DFT results

Compound	Symmetry	Case	Method	Result
Hf2Be2Tl	Cmmm	-	r2SCAN	L* (CIELAB colour) 74; color coordinate a* 1; b* value -2; chroma C* 2
ZrTiVS6	Cm	on the lattice of ZrTiVSe6	LDA	near-Fermi-level density of states (DOS, window half-width ≈ 0.2 eV) 0.473 states/eV per atom; DOS spin polarization near E_F 98.94 %; max. atomic spin moment m_s 1.198 Bohr magnetons